First-principles data

We ran PET-OMAD-S (machine-learned potential) on Cd2 Mg1 S3 (space group No. 44) and found that its lowest optical phonon at the zone centre (negative if imaginary) is 51.33 cm⁻¹, its mean linear thermal expansion coefficient at 300 K is 3.812 10⁻⁶/K, its mean Grüneisen parameter at 300 K is 0.423, its heat capacity at constant pressure at 300 K is 136.86 J/(mol K) and its entropy at 298.15 K is 199.08 J/(mol K). We ran r²SCAN, harmonic, at constant volume on NaLaTe2 (space group R-3m) (element: Na) and found that its harmonic heat capacity at 298 K by r2SCAN is 97.6 J/(mol K). When Li (space group Fm-3m) is calculated with PBEsol, the mean linear thermal expansion coefficient at 300 K is 35.27 10⁻⁶/K, the mean Grüneisen parameter at 300 K is 0.780, the heat capacity at constant pressure at 300 K is 23.44 J/(mol K) and the entropy at 298.15 K is 26.48 J/(mol K). In experiments on Li (Im-3m), the linear thermal expansion coefficient is 45 10⁻⁶/K (298 K), the Grüneisen parameter is 0.93 (thermal expansion) and the heat capacity is 24.77 J/(mol K) (298.15 K). In experiments on Li (bcc, Im-3m), the standard entropy is 28 J/(mol K) (298 K). When nickeline (NiAs) is calculated with PBEsol, the entropy at 298.15 K is 66.64 J/(mol K). In the lab, NiAs (P63/mmc) shows a standard entropy of 45.4 J/(mol K) (298.15 K).